{"compound": "CuNi5S4", "space_group": "C2, monoclinic", "system": "spin-orbit: if heavy", "method": "DFT-r2SCAN", "minimum over directions of the phonon-limited resistivity ρ at 300 K (r2SCAN, with SOC correction if any) [μΩ·cm]": 25.37, "ratio of worst-direction to best-direction resistivity in r2SCAN, after any SOC correction": 1.42, "r2SCAN Ziman electron-phonon resistivity at 77 K, SOC-corrected where applicable [μΩ·cm]": 3.29, "d ln ρ_e-ph/dT at T = 300 K (r2SCAN, SOC-corrected where applicable) [% per K]": 0.392, "τ_Drude (300 K, r2SCAN, SOC-corrected where applicable) [fs]": 19.6, "r²SCAN intraband plasma frequency with spin-orbit coupling correction, if any [eV]": 2.88}
{"compound": "TiVP", "space_group": "Pnma, orthorhombic", "method": "DFT-r2SCAN", "minimum over directions of the phonon-limited resistivity ρ at 300 K (r2SCAN, with SOC correction if any) [μΩ·cm]": 30.33}